Simulation summary

DFT-r2SCAN gives Sr2N (R-3m) a total magnetic moment per atom of 0.00 Bohr magnetons per atom.
DFT-r2SCAN predicts that TiPd3In2 (P-3m1) has a crystal density of 9.86 g/cc, an energy above the lowest-energy combination of other phases of 6 meV/atom, a crystal binding energy relative to isolated atoms of 4.23 eV per atom and a Fermi-level density of states of 0.40 per eV per atom.
HSE06@PBE predicts that zincblende CdSe (-2.4% [001] uniaxial strain, lateral dimensions fixed) has a calculated band-gap energy of 1.38 eV. Measurements on unstrained CdSe (sphalerite, F-43m) find a band gap of 1.7 eV (300 K, direct).
rev-vdW-DF2 gives a sheet of MoReS4 (Pm) (1 layer) a cleavage energy of 0.42 J/m².
r²SCAN+rVV10 predicts that Rb2ZnI4 (P2_1/m) has a cell volume per atom of 42.1 Å³/atom.
DFT-PBEsol gives PtAg (P4/mmm) (using the PtZn cell parameters) a ρ(300 K) of 3.9 μΩ·cm.
DFT-r2SCAN predicts that AgNi(SeO4)2 (P-1) has a crystal density of 4.80 g/cc, an energy above the lowest-energy combination of other phases of 6 meV/atom and a crystal binding energy relative to isolated atoms of 3.62 eV per atom.
DFT-PBE gives IrBe (Pm-3m) a crystal density of 15.23 g/cc, an energy above the lowest-energy combination of other phases of -254 meV/atom, a crystal binding energy relative to isolated atoms of 6.09 eV per atom and a Fermi-level density of states of 0.60 per eV per atom.